AgBiZrS4 in Imma, (010) surface, ending in half a plane of Bi over S by DFT (r2SCAN) → surface energy γ 0.36 J m⁻²
RuScNi<sub>2</sub>O<sub>6</sub>(0001) surface in R3 by r2SCAN+U → surface energy γ 1.18 J m⁻²
NiFe<sub>2</sub>Mn(100) surface in I4/mmm, 3.5-Å-thick slab by DFT (r2SCAN) (remark: doubtful: it includes the strain energy of another functional's geometry) → surface energy γ 1.67 J m⁻²
NaTh2AgSb2O2 in P-4m2, (110) surface by DFT (r2SCAN) → surface energy γ 0.78 J m⁻²
TiHoGe(001) surface in P4/nmm, 7.6-Å-thick slab by PBEsol+U (remark: doubtful: it includes the strain energy of another functional's geometry) → surface energy γ 1.73 J m⁻²
AgW(100) surface in Cmme, 6.3-Å-thick slab by hybrid DFT (HSE06) (remark: doubtful: it includes the strain energy of another functional's geometry) → surface energy γ 1.86 J m⁻²
Cs2PdBi2 in Cmcm, (010) surface, ending in Cs over Cs and 2 Bi by r2SCAN+rVV10 → surface energy γ 0.24 J m⁻²
AlCo<sub>6</sub>Ge(113) surface in P4/mmm by DFT (r2SCAN) → surface energy γ 2.16 J m⁻²